Simulation summary

Compound	Symmetry	Method	Unit-cell volume (3 atoms) [Å³]	Volume per atom [Å³]
WTa2	P-3m1	GGA-PBE	52.36	17.45